crystal & space group & method & remark & magnetic moment [μB per formula unit] \\
\hline
rhombohedral LuO(OH) & No. 166 & r²SCANh & - & 0.00 \\
YZrSn & P4/nmm & r²SCAN+rVV10 & - & 0.00 \\
tetragonal Fe$_{5}$Co$_{3}$PtNi & No. 99 & LDA (VWN) & another spin order may be lower & 19.09 \\
hexagonal Ag$_{2}$Cr$_{3}$S$_{6}$Te & No. 189 & rev-vdW-DF2 & another spin order may be lower & 1.99 \\
hexagonal FeCo$_{7}$ & No. 187 & HSE06 & doubtful: the cell isn't fully relaxed & 17.41 \\
BaCaCo2Si2 & Pmma & r²SCAN & - & 0.00 \\
tetragonal ZrCrRu$_{2}$ & No. 123 & GGA-PBEsol & another spin order may be lower & 2.20 \\
LaIr4B4 & P42/n & r²SCAN & - & 0.00 \\
NiHfF6 & R-3 & r²SCAN+U & - & 0.00 \\
cubic ZnGeFe$_{4}$O$_{8}$ & No. 216 & RPBE & another spin order may be lower & 18.00 \\
BaMgSe2 & Pnma & r²SCAN+rVV10 & - & 0.00 \\
orthorhombic V$_{3}$Hf$_{4}$Ga & No. 47 & GGA-PBEsol & another spin order may be lower & 5.72 \\
orthorhombic Zn2Os(CN)6 & Immm & r²SCAN+rVV10 & - & 0.00 \\
monoclinic Zn$_{2}$GeN$_{2}$ & No. 6 & r²SCAN & - & 0.00 \\
tetragonal FeZrF$_{7}$ & No. 86 & r²SCAN+U+rVV10 & the magnetic order is undecided & 0.00 \\
hexagonal Sc$_{3}$Ga & No. 194 & GGA-PBEsol & the magnetic order is undecided & 1.01 \\